Calculated properties

At the r2SCAN level, Sc₈Ru₂Al [Imm2] shows a Sc 3d orbital occupancy per atom of 1.8, an occupied Sc 3d band center relative to the Fermi level of -1.46 eV, a Ru 4d orbital occupancy per atom of 7.5, an occupied Ru 4d band center relative to the Fermi level of -2.13 eV, an Al 3p orbital occupancy per atom of 2.9 and an occupied Al 3p band center relative to the Fermi level of -2.03 eV.
According to r2SCAN, Ta₃S₅(100) surface [P1] (outermost layer Ta, subsurface S, S, TaS, S and TaS) has a workfunction of 4.58 eV.
According to r2SCAN, Cu₇Zn₂ [P6̄2m] has a formation energy per atom of -0.03 eV/atom.
At the r2SCAN level, ZrRh₂In₂ [P3̄m1] shows an unscreened plasma frequency of 4.79 eV, a Fermi velocity v_F (rms) of 5.18 ×10⁵ m/s, an electrical resistivity times electron MFP of 12.3 ×10⁻¹⁶ Ω m², a minimum plasma energy ħω_p of 4.46 eV, a ħω_p (max) of 5.38 eV and a resistivity–mean free path product along the best axis of 9.08 ×10⁻¹⁶ Ω m².
According to r2SCAN+rVV10, BiCdO2F [Pnma] has a formation energy per atom of -1.68 eV/atom.
At the HISS level, TiW₂NbC₄ [Pmm2] shows a calculated bandgap of 0.00 eV.
According to r2SCAN, Pb2InNpO8 [Cmmm] has a total magnetic moment per atom of 0.00 μB/atom.
According to r2SCAN, Fe₆Ge₅ [C2/m] (at 600 K) (remark: metallic, and in good metals electrons carry most of the heat; the lattice part leaves out scattering by electrons, so may be too high) has an a-axis lattice thermal conductivity of 1.9 W/mK, a κ_lat (b axis) of 1.7 W/mK and a phonon thermal conductivity parallel to c of 1.4 W/mK.
According to r2SCAN, LaBiO₂Te [Cmcm] (remark: with spin-orbit coupling) has an energy relative to competing phases of 76 meV/atom.
At the BEEF-vdW, on RPBE's structures level, Ti₄VSi₃(112̄2) surface [P3̄1m] (slab: large) shows a S adsorption energy (BEEF-vdW) of -3.97 eV.
According to PBEsol+DMFT, Cr₂B (dichromium boride) [Fddd] has a highest long-lived on-site d-electron moment in the paramagnetic (PM) phase of 0.204 μB, a largest unscreened (instantaneous) d-shell local moment of 1.915 μB and a quasiparticle mass renormalization of 1.251.
At the WC level, a Hᵢ[0] center in Ti₅In₂ [C2/m] (28-atom cell, Ti-rich) (remark: doubtful: it includes the strain energy of another functional's geometry) shows an E_form of -1.05 eV.
According to r2SCAN, Sc₂BiP [P6₃/mmc] has an elastic stiffness constant C11 of 113 GPa, an elastic stiffness constant C12 of 45.8 GPa, an elastic stiffness constant C13 of 71.6 GPa, an elastic stiffness constant C33 of 128 GPa and an elastic stiffness constant C44 of 66.5 GPa.
At the r2SCAN level, Y₅Ni₂Bi(101) surface [I4/mcm] (outermost layer a half-occupied layer of Y, subsurface Y and Ni) shows a surface energy of 1.06 J m-2.
At the r2SCAN level, CsPb [I4₁/acd] (at 300 K) shows a cubic-to-harmonic force ratio in percent at classical thermal displacements of 27, a % of heat-carrying phonon scattering from 4ph processes of 9 and a coherence contribution to lattice thermal conductivity in percent of 35.
At the r2SCAN0 level, Al₂Se₃S₂ [Cm] (+2% uniaxial strain along [010], other dimensions held) shows a calculated minimum direct band gap of 3.889 eV.
At the r2SCAN+rVV10 level, a Fm3̄m LiBr(100)/Fm3̄m RbF(100) junction shows an interfacial work of separation of 0.257 J m-2, a d_min (film–substrate) of 3.21 angstrom and an interface dipole potential step ΔV of 1.39 eV.
At the r2SCAN level, Sm₂(CN₂)₃ [C2/m] shows a m_e* (⊥ ab) of 0.32 m_0, an electron effective mass along b of 2.7 m_0 and an electron m* (∥ a) of 4.8 m_0.
According to r2SCAN+SOC, Rb2GeBr4 [I4/mmm] has a r2SCAN+SOC band gap of 1.14 eV.
At the r2SCAN level, BaNi5P2 [Immm] shows a volume-normalised absorption cross-section of a small spherical particle in water over 400–700 nm of 21 μm²/μm³ and a volume-normalised absorption cross-section of a small spherical particle in water over 700–1350 nm of 7.1 μm²/μm³.
At the r2SCAN+rVV10 level, glassy Se-As-Ge (19 at.% As and 6 at.% Ge, balance Se) (remark: a learned potential made the glass; this method failed its lab check; its conductivities tend to be low) shows an Allen–Feldman κ at 600 K of 0.145 W/mK.
According to r2SCAN, CaGeF [R3̄m] (remark: without LO-TO splitting) has a highest phonon wavenumber at q = 0 (without LO–TO splitting) of 313 1/cm.
According to G0W0+BSE, MgSiO₃ (magnesium metasilicate) [Ibam] has a ground-state direct-exciton binding energy of 1.188 eV, a lowest optically allowed excitonic transition energy of 6.733 eV and a RI at 589 nm (incl. excitons) of 1.528. In the lab, MgSiO3 (clinoenstatite) shows a refractive index of 1.654 (at 589 nm, single listed index).
According to r2SCAN+rVV10, Cs3Sc2NpTe6 [C2/m] has a mean Bader effective charge Q_B of Cs of 0.75 e, a mean Bader effective charge Q_B of Sc of 1.72 e, a mean Bader effective charge Q_B of Np of 1.68 e and a mean Bader effective charge Q_B of Te of -1.23 e.
According to r2SCAN, Ni₅Zn₂AlB₂ [P4/mbm] has a bare Drude plasma energy of 4.02 eV, a minimum unscreened ħω_p over polarizations of 3.15 eV, a lowest plasmon energy ħω_pl of 15.83 eV, a plasmonic figure of merit −ε′/ε″ at 633 nm of 0.40, a solar absorptance α_s (opaque) of 38 % and a visible transmittance T_vis at a film thickness of 10 nm of 34 %.
According to r2SCAN, MnTeS [F4̄3m] has a bulk modulus divided by modulus of rigidity of 1.96, a v_l of 3.40 km/s, a shear-wave speed c_s of 1.88 km/s, an average elastic wave velocity v_m of 2.09 km/s, a T_Debye of 218 K and a κ_min of 0.49 W/mK.
At the r2SCAN+rVV10 shifted to the HSE06 gap level, Cs₅BrF₄ [C2/m] shows a refractive index in the long-wavelength limit of 1.58, a high-frequency dielectric constant ε_∞ of 2.50, a refractive index at 589 nm of 1.60, a Δn (long-wavelength limit) of 0.013, a refractive-index anisotropy at 589 nm of 0.014 and an Abbe coefficient of 55.
At the PBEsol level, TiNbCo2Cu [Pmc21] shows an average volume per atom of 13.2 Å^3/atom.
At the r2SCAN level, CaAg₅Ga₂ [Immm] shows a zz component of the Ca electric-field-gradient tensor in its principal axis system of -1.47 ×10²¹ V/m², a η of the EFG at Ca of 0.44, a modulus of the calcium nuclear quadrupole coupling e²Qq/h of 1.45 MHz, a highest ν_NQR(Ca) of 0.305 MHz, a zz component of the Ga electric-field-gradient tensor in its principal axis system of 5.90 ×10²¹ V/m² and a η of the EFG at Ga of 0.30.
According to r2SCAN, SmOCl (samarium oxychloride) [P4/nmm] (at 600 K) has a median velocity of phonons carrying heat along the best-conducting direction of 2.2 km/s and a median heat-carrier lifetime in the most thermally conductive direction of 1.9 ps.
At the HSE06 level, CsNaAu [I4/mmm] shows a calculated bandgap of 0.00 eV.
At the PBEsol+SOC level, Hf₂Zn [I4/mmm] shows an energy below which phonons contribute half of the electrical resistivity at 77 K of 11 meV.